First-principles data

| Formula | Space group | Method | Remark | Energy cost of selenium loss to the elemental solid [eV per Se atom] |
|---|---|---|---|---|
| RbScSe<sub>2</sub> (rubidium scandium selenide) | C2/c | r²SCAN+rVV10 | the crystal is unstable | 2.51 |